First-principles data

With r²SCAN+DMFT at 600 K with a fixed double counting, paramagnetic, we obtain for iron(II) sulfide (FeS) (P2/c, monoclinic) (double counting: fixed, bands: r2scan, kelvin: 600) a DMFT bandgap Eg in the PM phase of 0.0 eV, a largest PM-state long-lived site magnetic moment along one axis calculated with DMFT of 2.10 μ_B and a largest equal-time local moment ⟨m_z²⟩^(1/2) from dynamical mean-field theory (DMFT) of 2.59 μ_B. When FeS (P-62c) is measured, the band gap is 0.1 eV (p-type).
With DFT (PBEsol), we obtain for Cu2AgSn6 (C2/m, monoclinic) an enthalpy of formation of 0.01 eV atom⁻¹.
Calculations on CsPrHgSe3 (Cmcm, orthorhombic) with r²SCAN+rVV10 yield a second-order elastic constant C11 of 59.5 GPa, a second-order elastic constant C12 of 16.5 GPa, a second-order elastic constant C13 of 11.0 GPa, a second-order elastic constant C22 of 31.8 GPa, a second-order elastic constant C23 of 11.0 GPa and a second-order elastic constant C33 of 77.1 GPa.
Calculations on Sr2Pd3 (Cmce, orthorhombic) with DFT (r2SCAN) yield an electronic DOS at the Fermi energy of 0.22 per eV per atom.
With DFT (r2SCAN), we obtain for HfTaAl2 (P4/mmm, tetragonal) a Re εr at 633 nm wavelength of -4.5 and an imaginary dielectric function ε2(633 nm) of 18.
With hybrid DFT (HSE06), we obtain for substitutional Cl on the S site in 2H-tungsten disulfide a ZPL energy for hole capture by the 0 charge state of 1.11 eV, a dFC (hole capture, initial charge state 0) of 0.42 eV, a mean phonon energy Eph for capture of a hole by the 0 charge state of 23 meV, a Huang–Rhys factor S (lower bound, hole capture, q = 0) of 17.9, a ΔEb (classical, nonradiative hole capture, q = 0) of 0.28 eV and a peak photon energy emitted if hole capture by the 0 charge state is radiative of 0.68 eV.
With hybrid DFT (HSE06), we obtain for Cu7PS6 (P213) a calculated minimum vertical gap between the valence and conduction bands of 1.91 eV and a calculated Eg^SOC of 1.87 eV.
Calculations on ordered FrTlI1.5Br0.5 (Pm, monoclinic) (+1% [001] uniaxial strain) with DFT (r2SCAN) yield a softest optical mode frequency at q = 0 (negative if unstable) of 13.32 cm⁻¹.
Calculations on K2HoScS4 (P2/m, monoclinic) with DFT (r2SCAN) yield a me* of 0.78 m_0.
With r²SCAN+rVV10, we obtain for Ca2Au2Sb (Immm, orthorhombic) a N_3d(EF) of Ca in states/(eV·Ca atom) of 0.38, a N_5d(EF) of Au in states/(eV·Au atom) of 0.046, a N_5s(EF) of Sb in states/(eV·Sb atom) of 0.057 and a N_5p(EF) of Sb in states/(eV·Sb atom) of 0.25.
Calculations on I4/mmm TiGa3(112) on R-3m Sb2Te3(0001) with r²SCAN+rVV10 yield a minimum distance across the interface d_min of 2.78 Å and an interface dipole barrier of -0.13 eV.
Calculations on MgI2/WTeS bilayer with r²SCAN+rVV10 with HSE06 band edges yield a conduction band offset ΔEc (positive if lower in WTeS) of 1.87 eV.
With DFT (r2SCAN), we obtain for ordered Sc0.25Al0.75N (Cm, monoclinic) a Debye average elastic wave velocity (vm) of 5.79 km s⁻¹, a fastest elastic wave speed in any crystal direction of 10.11 km s⁻¹, a minimum sound velocity over all directions of 4.62 km s⁻¹, a polycrystalline acoustic impedance of 32.0 MRayl and a minimum lattice thermal conductivity at room temperature (Cahill model) of 1.50 W/m·K.
Calculations on the 193Ir Mössbauer spectrum of La2Ni3Ir (R-3m) with DFT (r2SCAN) yield an Ir isomer shift δ (vs. Ir metal) of 1.50 mm/s.
With DFT (r2SCAN), we obtain for La2Ni3CuSb4 (P-4m2, tetragonal) an enthalpy of formation of -0.72 eV atom⁻¹.
Calculations on HfSnPtSe3S3 (P1, triclinic) with vdW-DF-cx (remark: doubtful: it includes the strain energy of another functional's geometry) yield a mixing energy relative to HfSnPtS6 and HfSnPtSe6 in the P312 structure of -3.518 meV/atom.
Calculations on VNiSi2 (Immm, orthorhombic) with DFT (r2SCAN) yield an enthalpy of formation of -0.47 eV atom⁻¹.
With r²SCAN+rVV10 and r²SCAN, we obtain for In3AsP2 (Cc, monoclinic) a maximum longitudinal piezoelectric coefficient e33* of 0.00 C m⁻², a maximum longitudinal piezoelectric coefficient d33* of 0.1 pC/N, a maximum piezoelectric strain constant in shear of 0.2 pC/N, an unsigned hydrostatic piezo coefficient dh of 0.0 pC/N, a maximum longitudinal g coefficient of 0.4 mV m/N and a max. coupling kt² of 0.0 %.
Calculations on Fe2BiSbO8 (Immm, orthorhombic) (+2.4% [100] uniaxial strain) with hybrid DFT (HSE06) yield a calculated lowest direct bandgap of 2.058 eV, a largest local magnetic moment (spin contribution) of 4.213 μ_B, a total energy per atom referenced to zero strain of 6.107 meV/atom and a uniaxial stress σ (positive in tension) of 7.016 GPa.
Calculations on an O self-interstitial in Al2Si2O7 (C2/c, monoclinic) with r²SCAN with HSE06 band edges yield a ZPL energy for hole capture by the -2 charge state of 3.91 eV, a dFC (hole capture, initial charge state -2) of 2.04 eV, a peak photon energy emitted if hole capture by the -2 charge state is radiative of 1.87 eV and a PL band width W(300 K) for hole capture by the -2 state of 0.83 eV.
Calculations on potassium yttrium pentafluoride (K2YF5) (Pnma, orthorhombic) with hybrid DFT (HSE06) yield a calculated minimum vertical gap between the valence and conduction bands of 9.22 eV and a calculated Eg^SOC of 9.22 eV.
With r²SCAN+rVV10, we obtain for C14H12O2 (P-1, triclinic) an electron DOS effective mass of 6.8 m_0, a CB effective density of states at room temperature of 4.4e+20 cm^-3, an E_CB2 − E_CB1 of 0.00 eV, a hole effective mass of 11 m_0, a valence band DOS mass of 9.7 m_0 and a hole effective density of states (Nv) at room temperature of 7.5e+20 cm^-3.
Calculations on nchwaningite (Mn2SiO3(OH)2·H2O) with hybrid DFT (HSE06) yield a high-frequency relative permittivity of 2.84, a refractive index of 1.69, a linear birefringence of 0.023, a sub-gap reflectivity R of 0.065 and an electronic polarizability of 11.0 Å³ per formula unit. As measured, Mn2SiO3(OH)2·H2O (Pca21) has a refractive index of 1.688 (nchwaningite, at 589 nm, middle principal value).
Calculations on CsHICl (Pm) with r²SCAN+rVV10 shifted to the HSE06 gap yield a 589 nm refractive index for polarization 32° off the c-axis of 1.62, a real part of the refractive index for E ∥ b at 589 nm of 1.64 and a refractive index n at 42° from [100] (λ = 589 nm) of 1.86.